* La₃Co₂Ni₄ in C2/m: r²SCAN net moment per formula unit 0.00 μB
* Rb₆PtGe₂O₂S₆ in P1̄: r²SCAN net moment 0.00 μB/formula unit
* Li4CuF7 in F-43m: r²SCAN total magnetic moment 0.00 μB/formula unit
* LuMnIn₂Ga₂ in Cmcm: PBE (remark: another spin order may be lower) magnetic moment per formula unit 3.13 μB
* Cr₃GaP in Pm3̄m: LDA (remark: another spin order may be lower) net magnetic moment 6.32 μB per formula unit
* Ti₃Nb₄Co₆ in R3̄m: PBE total magnetic moment 0.00 μB/formula unit
* GdSF in P4/nmm: HSE06 (remark: other calculations of this phase find no net moment) magnetic moment 7.00 μB per formula unit
* CeThRh2Sb2 in P-4m2: r²SCAN total magnetic moment per formula unit 0.00 μB
* Mn₂FeIn in F4̄3m: HSE06 (remark: not the ground state) magnetic moment 11.53 μB/formula unit
* Cs₂LiF₃ in Cmcm: r²SCAN total magnetic moment per formula unit 0.00 Bohr magnetons
* Cs₂Li₂GeO₄ in P1̄: PBE total spin moment 0.00 μB per formula unit
* ZnAl₂S₄ in Cmc2₁: r²SCAN magnetic moment 0.00 μB per formula unit
* TaNbCo4In2 in P4/mmm: r²SCAN total magnetic moment 0.00 μB/formula unit
* Y₃₆WMo₅O₇₂ in P1̄: r²SCAN total spin moment 0.00 μB/formula unit
* CaLaFe₄Ge₄ in P4/mmm: PBEsol (remark: another spin order may be lower) total magnetic moment per formula unit 1.86 Bohr magnetons
* Ca₂AgPuO₆ in C2/m: r2SCAN+U net magnetic moment 0.00 μB per formula unit